Computed values

At the DFT-r2SCAN level, Mg4Sb2S (I-4m2, tetragonal) shows a magnetic moment of 0.0 μB/atom.